Q: What does r²SCAN with spin–orbit coupling give for electrons in La2MgPtO6 (R-3)?
A: The thermoelectric power (TEP) at 600 K with doping of 1e+18 per cubic centimetre is -748 μV K⁻¹, the thermoelectric power (TEP) at 600 K with doping of 1e+19 per cubic centimetre is -550 μV K⁻¹, the thermoelectric power (TEP) at 600 K with doping of 1e+20 per cubic centimetre is -352 μV K⁻¹ and the thermoelectric power (TEP) at 600 K with doping of 1e+21 per cubic centimetre is -163 μV K⁻¹.

Task: estimate the r²SCAN with spin–orbit coupling result for hole carriers in YCuMgTe3 (P21/m) (remark: The undoped crystal's own electrons and holes change the coefficient by 10 μV/K or more up to 10¹⁸ per cm³ at 600 K and up to 10¹⁹ at 900 K, and the second set's often at heavier doping and lower temperature too. Those values hang on the gap, and on giving electrons and holes the same relaxation time. r2SCAN usually makes a gap too narrow. HSE06 gives these bands a gap of 0.88 eV).
Answer: thermoelectric power (TEP) at 600 K with doping of 1e+18 per cubic centimetre 472 μV K⁻¹, thermoelectric power (TEP) at 600 K with doping of 1e+19 per cubic centimetre 338 μV K⁻¹ and thermoelectric power (TEP) at 600 K with doping of 1e+20 per cubic centimetre 160 μV K⁻¹

Q: What does r²SCAN with spin–orbit coupling give for hole carriers in CuBe2GaS4 (I-42m)?
A: The thermoelectric power (TEP) at 600 K with doping of 1e+18 per cubic centimetre is 734 μV K⁻¹, the thermoelectric power (TEP) at 600 K with doping of 1e+19 per cubic centimetre is 536 μV K⁻¹, the thermoelectric power (TEP) at 600 K with doping of 1e+20 per cubic centimetre is 341 μV K⁻¹ and the thermoelectric power (TEP) at 600 K with doping of 1e+21 per cubic centimetre is 168 μV K⁻¹.

Q: What does HSE06 with spin–orbit coupling give for negative charge carriers (e⁻) in ZrSeS (P3m1)?
A: The thermoelectric power (TEP) at 600 K with doping of 1e+18 per cubic centimetre is -696 μV K⁻¹, the thermoelectric power (TEP) at 600 K with doping of 1e+19 per cubic centimetre is -498 μV K⁻¹, the thermoelectric power (TEP) at 600 K with doping of 1e+20 per cubic centimetre is -304 μV K⁻¹ and the thermoelectric power (TEP) at 600 K with doping of 1e+21 per cubic centimetre is -134 μV K⁻¹.

Task: estimate the HSE06 with spin–orbit coupling result for hole carriers in Sr2SnS3 (Immm).
Answer: thermoelectric power (TEP) at 600 K with doping of 1e+18 per cubic centimetre 686 μV K⁻¹, thermoelectric power (TEP) at 600 K with doping of 1e+19 per cubic centimetre 487 μV K⁻¹, thermoelectric power (TEP) at 600 K with doping of 1e+20 per cubic centimetre 289 μV K⁻¹ and thermoelectric power (TEP) at 600 K with doping of 1e+21 per cubic centimetre 90 μV K⁻¹

Q: What does HSE06 with spin–orbit coupling give for hole carriers in KLiBeF4 (P63) (remark: The holes are so heavy that they may hop rather than move in bands, which the calculation assumes)?
A: The thermoelectric power (TEP) at 600 K with doping of 1e+18 per cubic centimetre is 863 μV K⁻¹, the thermoelectric power (TEP) at 600 K with doping of 1e+19 per cubic centimetre is 664 μV K⁻¹, the thermoelectric power (TEP) at 600 K with doping of 1e+20 per cubic centimetre is 466 μV K⁻¹ and the thermoelectric power (TEP) at 600 K with doping of 1e+21 per cubic centimetre is 266 μV K⁻¹.

Q: What does r²SCAN with spin–orbit coupling give for hole carriers in Ca3P2 (C2/m)?
A: The thermoelectric power (TEP) at 600 K with doping of 1e+18 per cubic centimetre is 698 μV K⁻¹, the thermoelectric power (TEP) at 600 K with doping of 1e+19 per cubic centimetre is 500 μV K⁻¹, the thermoelectric power (TEP) at 600 K with doping of 1e+20 per cubic centimetre is 303 μV K⁻¹ and the thermoelectric power (TEP) at 600 K with doping of 1e+21 per cubic centimetre is 121 μV K⁻¹.

Q: What does r²SCAN with spin–orbit coupling give for hole carriers in Wadsley–Roth Nb9VO25 (remark: The holes are so heavy that they may hop rather than move in bands, which the calculation assumes)?
A: The thermoelectric power (TEP) at 600 K with doping of 1e+18 per cubic centimetre is 743 μV K⁻¹, the thermoelectric power (TEP) at 600 K with doping of 1e+19 per cubic centimetre is 545 μV K⁻¹, the thermoelectric power (TEP) at 600 K with doping of 1e+20 per cubic centimetre is 347 μV K⁻¹ and the thermoelectric power (TEP) at 600 K with doping of 1e+21 per cubic centimetre is 157 μV K⁻¹.

Q: What does HSE06 with spin–orbit coupling give for negative charge carriers (e⁻) in K2LiAlP2 (Ibam)?
A: The thermoelectric power (TEP) at 600 K with doping of 1e+18 per cubic centimetre is -586 μV K⁻¹, the thermoelectric power (TEP) at 600 K with doping of 1e+19 per cubic centimetre is -390 μV K⁻¹, the thermoelectric power (TEP) at 600 K with doping of 1e+20 per cubic centimetre is -209 μV K⁻¹ and the thermoelectric power (TEP) at 600 K with doping of 1e+21 per cubic centimetre is -99 μV K⁻¹.

Q: What does r²SCAN with spin–orbit coupling give for holes in ZnGaAlTe3Se (P1)?
A: The thermoelectric power (TEP) at 600 K with doping of 1e+18 per cubic centimetre is 565 μV K⁻¹, the thermoelectric power (TEP) at 600 K with doping of 1e+19 per cubic centimetre is 371 μV K⁻¹, the thermoelectric power (TEP) at 600 K with doping of 1e+20 per cubic centimetre is 204 μV K⁻¹ and the thermoelectric power (TEP) at 600 K with doping of 1e+21 per cubic centimetre is 91 μV K⁻¹.

Q: What does HSE06 with spin–orbit coupling give for hole carriers in Sr6GaN5 (P63/mcm)?
A: The thermoelectric power (TEP) at 600 K with doping of 1e+18 per cubic centimetre is 726 μV K⁻¹, the thermoelectric power (TEP) at 600 K with doping of 1e+19 per cubic centimetre is 528 μV K⁻¹, the thermoelectric power (TEP) at 600 K with doping of 1e+20 per cubic centimetre is 332 μV K⁻¹ and the thermoelectric power (TEP) at 600 K with doping of 1e+21 per cubic centimetre is 154 μV K⁻¹.

Q: What does r²SCAN with spin–orbit coupling give for electrons in alpha-GaPO4 (P3121)?
A: The thermoelectric power (TEP) at 600 K with doping of 1e+18 per cubic centimetre is -495 μV K⁻¹, the thermoelectric power (TEP) at 600 K with doping of 1e+19 per cubic centimetre is -300 μV K⁻¹ and the thermoelectric power (TEP) at 600 K with doping of 1e+20 per cubic centimetre is -126 μV K⁻¹.

Q: What does r²SCAN with spin–orbit coupling give for hole carriers in Pb3TiO6 (Cmc21) (remark: The undoped crystal's own electrons and holes change the coefficient by 10 μV/K or more up to 10¹⁸ per cm³ at 900 K, and the second set's often at heavier doping and lower temperature too. Those values hang on the gap, and on giving electrons and holes the same relaxation time. r2SCAN usually makes a gap too narrow. HSE06 gives these bands a gap of 1.93 eV)?
A: The thermoelectric power (TEP) at 600 K with doping of 1e+18 per cubic centimetre is 706 μV K⁻¹, the thermoelectric power (TEP) at 600 K with doping of 1e+19 per cubic centimetre is 508 μV K⁻¹, the thermoelectric power (TEP) at 600 K with doping of 1e+20 per cubic centimetre is 309 μV K⁻¹ and the thermoelectric power (TEP) at 600 K with doping of 1e+21 per cubic centimetre is 114 μV K⁻¹.

Q: What does r²SCAN with spin–orbit coupling give for holes in ErNbO4 (C2/c)?
A: The thermoelectric power (TEP) at 600 K with doping of 1e+18 per cubic centimetre is 745 μV K⁻¹, the thermoelectric power (TEP) at 600 K with doping of 1e+19 per cubic centimetre is 547 μV K⁻¹, the thermoelectric power (TEP) at 600 K with doping of 1e+20 per cubic centimetre is 351 μV K⁻¹ and the thermoelectric power (TEP) at 600 K with doping of 1e+21 per cubic centimetre is 175 μV K⁻¹.

Q: What does r²SCAN with spin–orbit coupling give for negative charge carriers (e⁻) in CuAlTeSe (I212121)?
A: The thermoelectric power (TEP) at 600 K with doping of 1e+18 per cubic centimetre is -369 μV K⁻¹, the thermoelectric power (TEP) at 600 K with doping of 1e+19 per cubic centimetre is -185 μV K⁻¹ and the thermoelectric power (TEP) at 600 K with doping of 1e+20 per cubic centimetre is -68 μV K⁻¹.

Q: What does r²SCAN with spin–orbit coupling give for electrons in chalcopyrite Ga2AsP (I-42d)?
A: The thermoelectric power (TEP) at 600 K with doping of 1e+18 per cubic centimetre is -609 μV K⁻¹, the thermoelectric power (TEP) at 600 K with doping of 1e+19 per cubic centimetre is -413 μV K⁻¹, the thermoelectric power (TEP) at 600 K with doping of 1e+20 per cubic centimetre is -230 μV K⁻¹ and the thermoelectric power (TEP) at 600 K with doping of 1e+21 per cubic centimetre is -91 μV K⁻¹.

Q: What does HSE06 with spin–orbit coupling give for negative charge carriers (e⁻) in cubic BAs?
A: The thermoelectric power (TEP) at 600 K with doping of 1e+18 per cubic centimetre is -603 μV K⁻¹, the thermoelectric power (TEP) at 600 K with doping of 1e+19 per cubic centimetre is -406 μV K⁻¹, the thermoelectric power (TEP) at 600 K with doping of 1e+20 per cubic centimetre is -215 μV K⁻¹ and the thermoelectric power (TEP) at 600 K with doping of 1e+21 per cubic centimetre is -76 μV K⁻¹.

Q: What does r²SCAN with spin–orbit coupling give for negative charge carriers (e⁻) in MgHg3Se4 (I-42m) (remark: The undoped crystal's own electrons and holes change the coefficient by 10 μV/K or more up to 10¹⁸ per cm³ at 600 K and up to 10¹⁸ at 900 K, and the second set's often at heavier doping and lower temperature too. Those values hang on the gap, and on giving electrons and holes the same relaxation time. r2SCAN usually makes a gap too narrow. HSE06 gives these bands a gap of 0.69 eV)?
A: The thermoelectric power (TEP) at 600 K with doping of 1e+18 per cubic centimetre is -176 μV K⁻¹ and the thermoelectric power (TEP) at 600 K with doping of 1e+19 per cubic centimetre is -90 μV K⁻¹.

Task: estimate the HSE06 with spin–orbit coupling result for negative charge carriers (e⁻) in SbAs3Se6 (P21/m).
Answer: thermoelectric power (TEP) at 600 K with doping of 1e+18 per cubic centimetre -504 μV K⁻¹, thermoelectric power (TEP) at 600 K with doping of 1e+19 per cubic centimetre -307 μV K⁻¹, thermoelectric power (TEP) at 600 K with doping of 1e+20 per cubic centimetre -121 μV K⁻¹ and thermoelectric power (TEP) at 600 K with doping of 1e+21 per cubic centimetre -38 μV K⁻¹

Q: What does r²SCAN with spin–orbit coupling give for negative charge carriers (e⁻) in K2NiF4-type Ba2ZrO4?
A: The thermoelectric power (TEP) at 600 K with doping of 1e+18 per cubic centimetre is -585 μV K⁻¹, the thermoelectric power (TEP) at 600 K with doping of 1e+19 per cubic centimetre is -387 μV K⁻¹, the thermoelectric power (TEP) at 600 K with doping of 1e+20 per cubic centimetre is -190 μV K⁻¹ and the thermoelectric power (TEP) at 600 K with doping of 1e+21 per cubic centimetre is -51 μV K⁻¹.

Task: estimate the HSE06 with spin–orbit coupling result for hole carriers in GaZr2(PO4)3 (R-3c) (remark: The holes are so heavy that they may hop rather than move in bands, which the calculation assumes).
Answer: thermoelectric power (TEP) at 600 K with doping of 1e+18 per cubic centimetre 761 μV K⁻¹, thermoelectric power (TEP) at 600 K with doping of 1e+19 per cubic centimetre 563 μV K⁻¹, thermoelectric power (TEP) at 600 K with doping of 1e+20 per cubic centimetre 364 μV K⁻¹ and thermoelectric power (TEP) at 600 K with doping of 1e+21 per cubic centimetre 158 μV K⁻¹

Task: estimate the r²SCAN with spin–orbit coupling result for hole carriers in CaAg2S2 (P-3m1).
Answer: thermoelectric power (TEP) at 600 K with doping of 1e+18 per cubic centimetre 716 μV K⁻¹, thermoelectric power (TEP) at 600 K with doping of 1e+19 per cubic centimetre 518 μV K⁻¹, thermoelectric power (TEP) at 600 K with doping of 1e+20 per cubic centimetre 322 μV K⁻¹ and thermoelectric power (TEP) at 600 K with doping of 1e+21 per cubic centimetre 144 μV K⁻¹

Q: What does r²SCAN with spin–orbit coupling give for hole carriers in HfS3 (Cmcm) (remark: The undoped crystal's own electrons and holes change the coefficient by 10 μV/K or more up to 10¹⁸ per cm³ at 900 K, and the second set's often at heavier doping and lower temperature too. Those values hang on the gap, and on giving electrons and holes the same relaxation time. r2SCAN usually makes a gap too narrow. HSE06 gives these bands a gap of 1.79 eV)?
A: The thermoelectric power (TEP) at 600 K with doping of 1e+18 per cubic centimetre is 662 μV K⁻¹, the thermoelectric power (TEP) at 600 K with doping of 1e+19 per cubic centimetre is 465 μV K⁻¹, the thermoelectric power (TEP) at 600 K with doping of 1e+20 per cubic centimetre is 278 μV K⁻¹ and the thermoelectric power (TEP) at 600 K with doping of 1e+21 per cubic centimetre is 139 μV K⁻¹.

Q: What does r²SCAN with spin–orbit coupling give for electrons in olivine-type Mg2SiS4 (Pnma)?
A: The thermoelectric power (TEP) at 600 K with doping of 1e+18 per cubic centimetre is -510 μV K⁻¹, the thermoelectric power (TEP) at 600 K with doping of 1e+19 per cubic centimetre is -314 μV K⁻¹, the thermoelectric power (TEP) at 600 K with doping of 1e+20 per cubic centimetre is -145 μV K⁻¹ and the thermoelectric power (TEP) at 600 K with doping of 1e+21 per cubic centimetre is -64 μV K⁻¹.